DFT results

When rhombohedral InSc2Al4N7 [R3m, rhombohedral] (constrained to the InGa2Al4N7 lattice) is calculated with HSE06, the theoretical band-gap energy is 3.0 eV.